Calculated properties

When YSi5 (space group P2/m) is calculated with PET-MAD, harmonic, on a structure that the potential relaxed and DFT didn't, the MLIP ratio of the top to the bottom of the first phonon gap (1 if gapless) is 1, the zero-point energy from a machine-learned potential is 52.2 meV/atom and the harmonic lattice entropy at 298 K from ML force field phonons is 138.0 J/(mol K). When (SF3)(BF4) (trifluorosulfonium tetrafluoroborate) (space group R3m) is calculated with a learned potential, harmonic, on a structure that the potential relaxed and DFT didn't, the MLIP ratio of the top to the bottom of the first phonon gap (1 if gapless) is 1.21, the zero-point energy from a machine-learned potential is 81.4 meV/atom and the harmonic lattice entropy at 298 K from ML force field phonons is 217.8 J/(mol K). We ran a learned potential, harmonic, on a structure that the potential relaxed and DFT didn't on Sr24MnHf3O32 (space group Pm-3m) and found that its MLIP ratio of the top to the bottom of the first phonon gap (1 if gapless) is 1.03, its zero-point energy from a machine-learned potential is 49.2 meV/atom and its harmonic lattice entropy at 298 K from ML force field phonons is 1464 J/(mol K). When AuScO2 (space group P63/mmc) is calculated with a learned potential, harmonic, on a structure that the potential relaxed and DFT didn't, the MLIP ratio of the top to the bottom of the first phonon gap (1 if gapless) is 1, the zero-point energy from a machine-learned potential is 61.1 meV/atom and the harmonic lattice entropy at 298 K from ML force field phonons is 93.6 J/(mol K).